Pb5Zr2Ti3O15 in Pmm2 was studied in DFT-r2SCAN, where its mean Bader basin volume (Pb) equals 20.4 Å³, its mean Bader basin volume (Zr) equals 10.1 Å³, its mean Bader basin volume (Ti) equals 7.3 Å³ and its mean Bader basin volume (O) equals 13.2 Å³. Within r2SCAN+rVV10, monoclinic protonated trititanate in C2/m, monoclinic is found to have a mean Bader basin volume (Ti) of 7.1 Å³, a mean Bader basin volume (O) of 15.2 Å³ and a mean Bader basin volume (H) of 2.0 Å³. Within r2SCAN+rVV10, hexagonal BaPdAs in P6₃/mmc, hexagonal is found to have a mean Bader basin volume (Ba) of 26.5 Å³, a mean Bader basin volume (Pd) of 24.0 Å³ and a mean Bader basin volume (As) of 26.9 Å³. monoclinic CuCr₂O₅ in C2/c, monoclinic was studied in r2SCAN+U, where its mean Bader basin volume (Cu) equals 10.3 Å³, its mean Bader basin volume (Cr) equals 6.9 Å³ and its mean Bader basin volume (O) equals 11.0 Å³. monoclinic CeVOSe₂ in C2/m, monoclinic was studied in DFT-r2SCAN, where its mean Bader basin volume (Ce) equals 18.1 Å³, its mean Bader basin volume (V) equals 10.5 Å³, its mean Bader basin volume (O) equals 12.1 Å³ and its mean Bader basin volume (Se) equals 26.5 Å³. tetragonal MgMo₄Ir₅ in P4/mmm, tetragonal was studied in DFT-r2SCAN, where its mean Bader basin volume (Mg) equals 5.0 Å³, its mean Bader basin volume (Mo) equals 12.5 Å³ and its mean Bader basin volume (Ir) equals 18.6 Å³. Within r2SCAN+U+rVV10, rhombohedral CsRb₂Mn₃Cl₉ in R-3m, rhombohedral is found to have a mean Bader basin volume (Cs) of 34.9 Å³, a mean Bader basin volume (Rb) of 28.9 Å³, a mean Bader basin volume (Mn) of 10.9 Å³ and a mean Bader basin volume (Cl) of 30.2 Å³. monoclinic TaNb₃In in C2/m, monoclinic was studied in DFT-r2SCAN, where its mean Bader basin volume (Ta) equals 18.8 Å³, its mean Bader basin volume (Nb) equals 17.9 Å³ and its mean Bader basin volume (In) equals 21.1 Å³. trigonal La₂H₂I₃Cl in P3m1, trigonal was studied in r2SCAN+rVV10, where its mean Bader basin volume (La) equals 20.8 Å³, its mean Bader basin volume (H) equals 9.0 Å³, its mean Bader basin volume (I) equals 44.1 Å³ and its mean Bader basin volume (Cl) equals 31.7 Å³. Within r2SCAN+rVV10, Rb4ClF3 in Cmmm is found to have a mean Bader basin volume (Rb) of 26.8 Å³, a mean Bader basin volume (Cl) of 34.2 Å³ and a mean Bader basin volume (F) of 19.6 Å³. Within DFT-r2SCAN, orthorhombic Sc₈PtAl₂ in Immm, orthorhombic is found to have a mean Bader basin volume (Sc) of 14.9 Å³, a mean Bader basin volume (Pt) of 40.4 Å³ and a mean Bader basin volume (Al) of 39.1 Å³. rhombohedral LaPd₄In₂Al in R-3m, rhombohedral was studied in DFT-r2SCAN, where its mean Bader basin volume (La) equals 22.9 Å³, its mean Bader basin volume (Pd) equals 21.9 Å³, its mean Bader basin volume (In) equals 18.4 Å³ and its mean Bader basin volume (Al) equals 7.7 Å³. rhombohedral BaAl₂Sb₂O₇ in R32, rhombohedral was studied in DFT-r2SCAN, where its mean Bader basin volume (Ba) equals 26.4 Å³, its mean Bader basin volume (Al) equals 3.5 Å³, its mean Bader basin volume (Sb) equals 23.6 Å³ and its mean Bader basin volume (O) equals 18.0 Å³. triclinic Rb₂RuBr₂F₄ in P-1, triclinic was studied in DFT-r2SCAN, where its mean Bader basin volume (Rb) equals 27.4 Å³, its mean Bader basin volume (Ru) equals 11.6 Å³, its mean Bader basin volume (Br) equals 37.7 Å³ and its mean Bader basin volume (F) equals 16.4 Å³. TaFeCoSn in F-43m was studied in DFT-r2SCAN, where its mean Bader basin volume (Ta) equals 14.3 Å³, its mean Bader basin volume (Fe) equals 13.2 Å³, its mean Bader basin volume (Co) equals 13.1 Å³ and its mean Bader basin volume (Sn) equals 16.9 Å³. Within DFT-r2SCAN, monoclinic LaAu₂(SO₄)₄ in C2/m, monoclinic is found to have a mean Bader basin volume (La) of 18.6 Å³, a mean Bader basin volume (Au) of 20.6 Å³, a mean Bader basin volume (S) of 3.5 Å³ and a mean Bader basin volume (O) of 15.1 Å³. Within DFT-r2SCAN, trigonal LaScGa₂Al₂ in P-3m1, trigonal is found to have a mean Bader basin volume (La) of 24.3 Å³, a mean Bader basin volume (Sc) of 12.3 Å³, a mean Bader basin volume (Ga) of 27.7 Å³ and a mean Bader basin volume (Al) of 15.9 Å³. hexagonal Sm₃NiAlS₇ in P6₃, hexagonal was studied in DFT-r2SCAN, where its mean Bader basin volume (Sm) equals 17.5 Å³, its mean Bader basin volume (Ni) equals 10.5 Å³, its mean Bader basin volume (Al) equals 4.9 Å³ and its mean Bader basin volume (S) equals 26.6 Å³. monoclinic K₂ErBiSe₄ in P2/m, monoclinic was studied in r2SCAN+rVV10, where its mean Bader basin volume (K) equals 21.3 Å³, its mean Bader basin volume (Er) equals 15.9 Å³, its mean Bader basin volume (Bi) equals 23.5 Å³ and its mean Bader basin volume (Se) equals 37.4 Å³. Within r2SCAN+rVV10, C5H4N6O4 in Pca21 is found to have a mean Bader basin volume (C) of 7.5 Å³, a mean Bader basin volume (H) of 5.1 Å³, a mean Bader basin volume (O) of 14.5 Å³ and a mean Bader basin volume (N) of 12.6 Å³. Within DFT-r2SCAN, orthorhombic Y₅ScIr₆ in Cmmm, orthorhombic is found to have a mean Bader basin volume (Y) of 13.4 Å³, a mean Bader basin volume (Sc) of 10.2 Å³ and a mean Bader basin volume (Ir) of 25.8 Å³. rhombohedral Rb₃La₃NpS₈ in R-3m, rhombohedral was studied in r2SCAN+rVV10, where its mean Bader basin volume (Rb) equals 28.8 Å³, its mean Bader basin volume (La) equals 21.7 Å³, its mean Bader basin volume (Np) equals 19.4 Å³ and its mean Bader basin volume (S) equals 35.4 Å³. tetragonal HfCo₅Al₄ in P4/mmm, tetragonal was studied in DFT-r2SCAN, where its mean Bader basin volume (Hf) equals 12.8 Å³, its mean Bader basin volume (Co) equals 17.6 Å³ and its mean Bader basin volume (Al) equals 5.7 Å³. Within DFT-r2SCAN, tetragonal BaMg₂AgAu in I4mm, tetragonal is found to have a mean Bader basin volume (Ba) of 28.4 Å³, a mean Bader basin volume (Mg) of 9.3 Å³, a mean Bader basin volume (Ag) of 39.7 Å³ and a mean Bader basin volume (Au) of 42.6 Å³. trigonal MgCoSnF₆ in P312, trigonal was studied in r2SCAN+U, where its mean Bader basin volume (Mg) equals 4.5 Å³, its mean Bader basin volume (Co) equals 9.3 Å³, its mean Bader basin volume (Sn) equals 20.0 Å³ and its mean Bader basin volume (F) equals 15.2 Å³. cubic CrV₄Se₈ in F-43m, cubic was studied in DFT-r2SCAN, where its mean Bader basin volume (Cr) equals 14.1 Å³, its mean Bader basin volume (V) equals 10.4 Å³ and its mean Bader basin volume (Se) equals 27.4 Å³. Mg4Te3Se in R3m was studied in r2SCAN+rVV10, where its mean Bader basin volume (Mg) equals 7.4 Å³, its mean Bader basin volume (Te) equals 57.4 Å³ and its mean Bader basin volume (Se) equals 49.6 Å³. Within DFT-r2SCAN, orthorhombic CsZnRhF₆ in Imma, orthorhombic is found to have a mean Bader basin volume (Cs) of 37.7 Å³, a mean Bader basin volume (Zn) of 8.4 Å³, a mean Bader basin volume (Rh) of 12.1 Å³ and a mean Bader basin volume (F) of 14.0 Å³. monoclinic La₃PtCu in C2/m, monoclinic was studied in DFT-r2SCAN, where its mean Bader basin volume (La) equals 28.7 Å³, its mean Bader basin volume (Pt) equals 32.4 Å³ and its mean Bader basin volume (Cu) equals 24.6 Å³. orthorhombic BaIn in Pmma, orthorhombic was studied in DFT-r2SCAN, where its mean Bader basin volume (Ba) equals 30.9 Å³ and its mean Bader basin volume (In) equals 43.3 Å³. Within r2SCAN+rVV10, orthorhombic Ba₃Bi₄ in Cmcm, orthorhombic is found to have a mean Bader basin volume (Ba) of 30.9 Å³ and a mean Bader basin volume (Bi) of 45.5 Å³. Within DFT-r2SCAN, orthorhombic Rh₃In₂Sb in Cmcm, orthorhombic is found to have a mean Bader basin volume (Rh) of 19.6 Å³, a mean Bader basin volume (In) of 18.4 Å³ and a mean Bader basin volume (Sb) of 19.1 Å³.